* η-carbide-type Ti4Ni2O: PBE0 magnetic moment per formula unit 4.11 μB
* VRh2Zn (Fm-3m, no. 225): DFT-PBE net moment per formula unit 0.73 μB
* ScZrCoSi2 (C2/m): DFT-r2SCAN (remark: the magnetic order is undecided) total spin moment per formula unit 1.21 μB
* Ti4RhCo (P4/mmm, no. 123): DFT-PBEsol net magnetic moment 0.15 μB/formula unit
* Ge5Se6 (C2/m, no. 12): DFT-r2SCAN magnetic moment 0.00 μB/formula unit
* Co2In3AgCu4 (Amm2, no. 38): DFT-PBEsol (remark: another spin order may be lower) total magnetic moment 3.04 μB/formula unit
* CeIrGe (Pnma, no. 62): DFT-r2SCAN total magnetic moment 0.86 μB per formula unit
* La2FeAlO6 (R-3, no. 148): DFT-PBE (remark: other calculations of this phase find no net moment) total spin moment 5.0 μB per formula unit
* LiGaTe2 (Pna21): r²SCANh total magnetic moment per formula unit 0.00 μB
* Bi2IrO6 (P42/mnm, no. 136): DFT-r2SCAN total magnetic moment 0.00 μB per formula unit
* BiVO3 (R3m, no. 160): DFT-HSE06 (remark: another spin order may be lower) magnetic moment 2.0 μB per formula unit
* Sr2Cu(SeO3)2Cl2 (P21/c, no. 14): DFT-r2SCAN magnetic moment 0.00 μB/formula unit
* La2NpO4S (R-3m, no. 166): r²SCAN+U (remark: the magnetic order is undecided) magnetic moment 3.00 μB/formula unit
* LiMnF3 (P3c1): r²SCAN+U (remark: the magnetic order is undecided) total magnetic moment 1.67 μB per formula unit
* Ti2N2ICl (Pmm2): rev-vdW-DF2 net magnetic moment 0.00 μB/formula unit
* L10 MnPd: DFT-r2SCAN total magnetic moment 0.00 μB/formula unit